r2SCAN gives LaSbSiO6 in P-6c2, no. 188 (temperature: 300) a lattice thermal conductivity along [001] at room temperature obtained by solving the BTE with r2SCAN force constants of 12.19 W m⁻¹ K⁻¹.
r2SCAN+rVV10 gives TaIrGe in F-43m (temperature: 300, grain: 20) a lattice thermal conductivity along [001] at room temperature obtained by solving the BTE with r2SCAN force constants of 35.63 W m⁻¹ K⁻¹.
Experiment gives ZnO (P63mc) a thermal conductivity of 54 W/(m K) (single crystal, along c, 300 K). r2SCAN predicts that ZnO in P42/mnm, no. 136 (temperature: 300) has a lattice thermal conductivity along [001] at room temperature obtained by solving the BTE with r2SCAN force constants of 28.39 W m⁻¹ K⁻¹.
r2SCAN predicts that ZnAl3SiN5 in P1, no. 1 (temperature: 300, grain: 20) has a lattice thermal conductivity along [001] at room temperature obtained by solving the BTE with r2SCAN force constants of 62.60 W m⁻¹ K⁻¹.
r2SCAN+rVV10 gives CaNiCo2O6 in P-31m, no. 162 (temperature: 300) a lattice thermal conductivity along [001] at room temperature obtained by solving the BTE with r2SCAN force constants of 8.98 W m⁻¹ K⁻¹.
r2SCAN predicts that BaBiCuTe3 in Pnma, no. 62 (temperature: 300) has a lattice thermal conductivity along [001] at room temperature obtained by solving the BTE with r2SCAN force constants of 0.40 W m⁻¹ K⁻¹.
r2SCAN+rVV10 gives CdGa2GeAs4 in I-42m, no. 121 (temperature: 300) a lattice thermal conductivity along [001] at room temperature obtained by solving the BTE with r2SCAN force constants of 12.13 W m⁻¹ K⁻¹.
r2SCAN gives Mg3MoO6 in R-3 (temperature: 300) a lattice thermal conductivity along [001] at room temperature obtained by solving the BTE with r2SCAN force constants of 3.04 W m⁻¹ K⁻¹.